DFT results

U2Pt2In [No. 127] by DFT (r2SCAN) => convex hull distance ΔE_hull 0.0 meV/atom, E_coh 5.74 eV atom⁻¹, DOS at E_F 1.02 per eV per atom, bare linear specific-heat coefficient γ_b 12.00 mJ/(mol K²), mass per unit volume 14.41 g cm⁻³, ΔE_f with SOC -0.803 eV atom⁻¹ [measured: Sommerfeld coefficient 850 mJ/(mol K²) (U3Si2 type)]
amorphous Ta37Zr63 by DFT (r2SCAN) (remark: a learned potential made the glass; some cells are partly ordered) => electronic density of states at the Fermi energy 1.1 per eV per atom, Sommerfeld constant from the bare density of states 3.1 ×10⁻⁴ k_B/K per atom
T′-La2CuO4 [No. 139], +3% (110) biaxial strain, out-of-plane dimension fixed by PBEsol+DMFT (remark: doubtful: the run may have ended in a false, metastable or unconverged electronic or spin state) => electronic specific heat coefficient C_el/T 2.072 mJ/(mol K²)
CuAg14Ge [No. 38] by DFT (r2SCAN) => convex hull distance ΔE_hull 59 meV/atom, E_coh 2.94 eV atom⁻¹, DOS at E_F 0.31 per eV per atom, bare linear specific-heat coefficient γ_b 11.8 mJ/(mol K²), mass per unit volume 10.08 g cm⁻³